First-principles data

NaLiHg2I6 (space group Cm)
functional: DFT-PBEsol
unit-cell volume: 734.6 Å³
number of atoms in the cell: 20

Cu2Be13Te14 (space group P3m1)
functional: r2SCAN+rVV10
unit-cell volume (29 atoms): 645.2 Å³